Computed values

r2SCAN+D3(BJ) predicts that Al2GaInN4 (I-4, No. 82) has a unit cell volume of 186.8 Å³ and a number of atoms in the cell of 16.
DFT-r2SCAN predicts that La2FeGe4 (Amm2) (remark: doubtful) has a cell volume V of 314.1 Å³ and a number of atoms in the cell of 14.
DFT-r2SCAN predicts that BiCuAgSr2As (Cm, No. 8) has a unit-cell volume of 633.9 Å³ and a number of atoms in the cell of 24.
r2SCAN+rVV10 predicts that Sn8TeS7 (Cm, No. 8) has a unit cell volume of 830.1 Å³ and a number of formula units Z of 2.
PET-OMat-S (machine-learned potential) predicts that SnGeSe2 (R-3m, No. 166) has a unit cell volume (hexagonal axes) of 604.1 Å³ and a number of formula units Z of 6.
DFT-PBEsol gives Cu3Ni4Mn (P4/mmm, No. 123) a conventional cell volume of 86.96 Å³ and a number of formula units Z of 1.
SevenNet-l3i5 (machine-learned potential) gives InAgZr (P63/mmc, No. 194) a volume of the conventional unit cell of 124.4 Å³ and a number of formula units Z of 2.
DFT-PBEsol predicts that CdSnO3 (R3c) has a volume of the unit cell (hexagonal axes, 30 atoms) of 372.5 Å³ and a volume per atom of 12.42 Å³.
DFT-PBE predicts that MgSiP2 (R-3m) has a unit cell volume (hexagonal axes, 12 atoms) of 201.0 Å³ and a volume per atom of 16.75 Å³.
DFT-HSE06 predicts that Cd2SiGePAs3 (P1) has a volume of the conventional unit cell of 191.2 Å³ and a number of atoms in the cell of 8.
DFT-r2SCAN gives monoclinic aluminum niobate a volume of the unit cell of 282.2 Å³ and a number of formula units Z of 4.
r2SCAN+U predicts that Ni2Sr4O7 (P21/c, No. 14) has a volume of the unit cell of 716.0 Å³ and a number of formula units Z of 4.
PET-OMAD-S (machine-learned potential) gives PbAlZr4 (P-6m2, No. 187) a cell volume V of 127.0 Å³ and a number of formula units Z of 1.
rev-vdW-DF2 predicts that MgO (Fm-3m) has a unit cell volume (8 atoms) of 75.25 Å³.
DFT-r2SCAN predicts that Pd2PtCu9 (P4/mmm) has a cell volume of 149.0 Å³ and a number of formula units Z of 1.
MACE-MPA-0 (machine-learned potential) predicts that Pd6GeSi2 (P-6, No. 174) has a volume of the conventional unit cell (Z = 1) of 133.1 Å³.
DFT-PBEsol predicts that HfZr2SiO8 (Amm2) has a volume of the unit cell (24 atoms) of 254.2 Å³.
DFT-r2SCAN gives LiAgF4 (I4/mcm) a volume of the unit cell of 280.8 Å³, a number of formula units Z of 4 and a volume per atom of 11.70 Å³.
DFT-PBEsol gives FeRh8 (I4/mmm, No. 139) a cell volume (18 atoms) of 239.0 Å³.
DFT-r2SCAN predicts that KLi2CuF8 (P-1) has a unit cell volume (12 atoms) of 146.0 Å³.
DFT-PBEsol predicts that NbLaSi (P4/nmm, No. 129) has a cell volume V (Z = 2) of 133.1 Å³.
DFT-PBEsol gives CaMg2N2 (calcium magnesium nitride) (P-3m1, No. 164) a unit cell volume of 65.12 Å³ and a number of atoms in the cell of 5.
DFT-r2SCAN gives InAg2Y (Fm-3m, No. 225) a conventional cell volume (Z = 4) of 336.0 Å³.
HSE06+D3 predicts that Cd5S5H2BrCl (Cmc21, No. 36) has a cell volume of 1324 Å³ and a number of atoms in the cell of 56.
DFT-r2SCAN gives BiAl3AsSb (P3m1, No. 156) a unit cell volume of 168.1 Å³ and a number of formula units Z of 1.
HSE06+D3 gives RhInBr6 (C2, No. 5) a unit cell volume of 477.5 Å³, a number of formula units Z of 2 and a volume per atom of 29.85 Å³.
r2SCAN+rVV10 predicts that HfGe2Se2 (P4/nmm, No. 129) has a cell volume V (Z = 2) of 200.3 Å³.
rVV10 predicts that cadmium chromium selenide spinel has a unit-cell volume (Z = 8) of 1304 Å³.
DFT-HSE06 gives PbCa3H2 (Cmcm, No. 63) a conventional cell volume (Z = 4) of 538.8 Å³.
DFT (LDA) gives cinnabar-type mercury selenide a unit cell volume of 145.1 Å³, a number of formula units Z of 3 and a volume per atom of 24.19 Å³.
DFT-r2SCAN predicts that LiYRh4 (F-43m) has a unit-cell volume of 395.8 Å³ and a number of formula units Z of 4.
DFT-HSE06 predicts that Mg5STe2Se2 (Cm, No. 8) has a volume of the conventional unit cell (20 atoms) of 562.9 Å³.